First-principles data

When VWSn [I4/mmm] is calculated with DFT-r2SCAN, the states at Fermi level with spin-orbit coupling is 0.54 per eV per atom.
When K5AgO2Se [P4/mmm] is calculated with r²SCAN+rVV10, the mean electron mass is 1.20 electron masses.
When ZrRh4Zn2Sn [P4/mmm] is calculated with DFT-r2SCAN, the elastic constant (C11) is 280 GPa, the elastic constant (C12) is 121 GPa, the elastic constant (C13) is 174 GPa, the elastic constant (C33) is 222 GPa, the elastic constant (C44) is 91.2 GPa and the elastic constant (C66) is 86.9 GPa.
When C8H6Se2 [P2_1/c] is calculated with HSE06+D3(BJ), the lowest optical phonon at the zone centre (negative if imaginary) is 31.40 cm⁻¹.
We ran r²SCAN with HSE06 band edges on a substitutional N impurity at the O site (N_O) in InGa3O6 [P-1] (on the 2i (0.46, 0.35, 0.93) site) and found that its unpaired electrons (charge +1) is 2, its unpaired electrons (charge 0) is 1 and its unpaired electrons (charge -1) is 0.00.
We ran r²SCAN+rVV10 shifted to the HSE06 gap on Tl3TbBi2S6 [C2/m] and found that its refractive index at 589 nm (along b) is 3.77, its refractive index at 589 nm (at 52° from c) is 3.78 and its refractive index at 589 nm (at 35° from a) is 3.81.
When NdNi2P2 [I4/mmm] is calculated with DFT-r2SCAN, the absorption of a small sphere in water (400 to 700 nm) is 18 μm²/μm³ and the absorption of a small sphere in water (700 to 1350 nm) is 6.1 μm²/μm³.
When Ca2MgAu3Zn4 [P-4m2] is calculated with DFT-r2SCAN, the states at Fermi level with spin-orbit coupling is 0.42 per eV per atom.
When Hf4Zr4N5 [Pmm2] is calculated with DFT-r2SCAN, the net moment is 0.00 μB per atom.
We ran r²SCAN+rVV10 on TiBi4 [Ibam] and found that its width of hyperbolic range is 0.00 eV and its mean interband ε2 from 800 to 2500 nm is 50.
When tetragonal HfO2 is calculated with DFT-r2SCAN, the bulk modulus is 201 GPa. As measured, HfO2 (PbCl2 type, Pnma) has a bulk modulus of 340 GPa.
We ran r²SCAN+rVV10 on C6H9ClN4O5 [P-1] and found that its energy above hull is 537 meV/atom, its cohesive energy is 4.27 eV/atom and its density is 1.79 g/cm³.
When a substitutional In impurity at the Cd site (In_Cd) in CdSe [P6_3mc] (Wyckoff position 2b at (1/3, 2/3, 0.25), growth conditions that minimize the defect formation energy) is calculated with r²SCAN+rVV10 with HSE06 band edges, the formation energy with Fermi level at valence band top (charge +1) is -1.24 eV and the formation energy with Fermi level at valence band top (charge 0) is 0.30 eV.
We ran DFT-HSE06 on NiZrF6 [R-3] and found that its electronic permittivity is 2.20, its refractive index is 1.48, its birefringence is 0.010, its reflectance below the gap is 0.038 and its electronic polarisability is 7.87 Å³ per formula unit.
We ran DFT-r2SCAN on wurtzite BP [P63mc] and found that its specific heat at 300 K is 0.702 J/(g K).
We ran r²SCAN with HSE06 band edges on Zn on the Ti site (Zn_Ti) in double perovskite La2ZnTiO6 (under the most favorable growth conditions for the defect) and found that its formation energy with Fermi level at valence band top (charge -2) is 4.38 eV.